crystal & space group & case & theory & result \\
\hline
Zr$_{15}$ReO$_{32}$(0 1 1) surface & P1, no. 1 & - & DFT (r2SCAN) & surface energy 1.46 J/m² \\
ordered MgS$_{0.8}$Te$_{0.2}$ & I-4m2, no. 119 & +0.75% isotropic strain within the (001) plane & hybrid DFT (HSE06) & computed lowest direct bandgap 2.885 eV; strain energy 0.376 meV atom⁻¹; half-trace of the in-plane stress tensor (compression negative) 0.332 GPa \\